When BiSb₃Te₆ (C2/m, No. 12) (C2/m ordered phase, 37% dissimilar pairs) is calculated with r²SCAN (remark: doubtful: it includes the strain energy of another functional's geometry), the energy relative to the Imm2 order is 0.180 meV/atom.